Calculated properties

crystal	space group	method	result
MgSn	Pm-3m	PBEsol	volume of the conventional unit cell 47.09 Å³; number of atoms in the cell 2
orthorhombic Li6Be3SiGe2	No. 44	SevenNet-l3i5 (machine-learned potential)	unit-cell volume 297.8 Å³; number of formula units Z 2
Ni2Se3S	P21	r²SCAN+rVV10	cell volume V (12 atoms) 214.2 Å³
tetragonal Mg2HgZnSe4	No. 121	HSE06	unit cell volume 419.2 Å³; number of formula units Z 2; volume per atom 26.20 Å³
fluorite-type PtSn2	No. 225	WC	volume of the unit cell 270.0 Å³; number of formula units Z 4
trigonal In2Al2PN3	No. 156	PBEsol	volume of the conventional unit cell 122.1 Å³; number of formula units Z 1; volume per atom 15.26 Å³
tetragonal Ag4TiSe4	No. 121	r²SCAN+rVV10	unit cell volume (18 atoms) 437.0 Å³
Hf4AgZnGa6	C2/m	PET-OMAD-S (machine-learned potential)	unit cell volume 396.5 Å³; number of formula units Z 2